Computed values

BaCaTe3Zn [Cmcm] / HSE06 with spin–orbit coupling / undoped thermopower at 900 K with ∇T along a: -581 μV/K / thermoelectric power of the undoped crystal parallel to the b axis at 900 K: -131 μV/K
1T-ZrS2 [P-3m1], (0001) surface, slab: large / the study of adsorption in HSE06 (starting from r²SCAN's structures) (remark: at this coverage) / HSE06 ΔE_ads(H): 0.94 eV / HSE06 adsorption energy of H relative to that of N: -0.89 eV
O3PdSe [P2_1/m], Er dopant on a Pd site / r²SCAN+rVV10 with HSE06 band edges (remark: further charges may be stable; 4f levels left out) / E(+1/0) - E_VBM: 1.70 eV / E_CBM - E(+1/0): 1.15 eV
La2O7Po2 (2 1 1) surface [Fd-3m] / r2SCAN meta-GGA (remark: perhaps lowered by a distortion) / surface formation energy: 0.89 J/m²
Ag5La4Mg [P4/mmm] / r2SCAN meta-GGA / calculated bandgap energy: 0.00 eV
MnTaS4 [C2/m] / r²SCAN+rVV10 / N_3d(EF) of Mn in states/(eV·Mn atom): 0.33 / N_5d(EF) of Ta in states/(eV·Ta atom): 0.60 / N_3p(EF) of S in states/(eV·S atom): 0.18
In3Pt3Sr [P6_3/m] / r2SCAN meta-GGA / Fermi-level density of states: 0.27 per eV per atom
K3Mn2SnBr9 [P-3m1] / r²SCAN+U+rVV10 / E_f: -1.41 eV/atom
MoNb [P4/nmm] / r2SCAN meta-GGA / CIELAB lightness: 82 / a* coordinate in CIELAB color space: 1 / colour coordinate b*: -1 / chroma in the CIE L*a*b* colour space: 2
Ca5Se4Te [Immm], at 1.5 GPa / DFT (PBEsol) / minimum optical phonon frequency ω_min at the Γ point (imaginary modes negative): 65.46 cm-1 / mean high-frequency relative permittivity: 6.180 / long-wavelength index of refraction (isotropic average): 2.486
F2OPt [Pca2_1], Cl dopant on a F site, site 4a at 0.16 0.73 0.17, in equilibrium with the phases into which the crystal would decompose / r²SCAN+rVV10 with HSE06 band edges / formation energy (charge 0, Fermi level at VBM): 0.91 eV
Ir2NbW [P4/mmm] / r2SCAN meta-GGA / modulus of rigidity: 153 GPa / modulus of elasticity: 396 GPa / Poisson's ratio σ: 0.29 / ρ: 17.9 g/cm3 / bulk modulus: 316 GPa / universal anisotropic index: 0.93
Cs2F6In [P6_3mc] / r2SCAN meta-GGA / atomic volume: 20.1 Å^3/atom
Al3RhSc2Si2Y [Amm2], neutral Si vacancy, 36-atom cell / HLE17 / electronic DOS in a window of about ±0.4 eV centered on the Fermi energy: 0.434 states/eV per atom
2H-CSi [P6_3mc], Ti dopant on a Si site / r²SCAN with HSE06 band edges / E(0/-1) - E_VBM: 3.09 eV / E_CBM - E(0/-1): 0.08 eV [measured: CSi (4H, P63mc): defect level below the conduction band 0.12 eV (for Ti, acceptor), defect level below the conduction band 0.17 eV (for Ti, acceptor, electron trap, one of two levels)]
Ca2MgSn3Te6 [C2/m] / r²SCAN+rVV10 / bulk-to-shear modulus ratio: 1.72 / P-wave velocity VP: 3.78 km/s / transverse wave speed cT: 2.16 km/s / average speed of sound: 2.40 km/s / Debye temperature: 227 K / minimum phonon thermal conductivity: 0.45 W m-1 K-1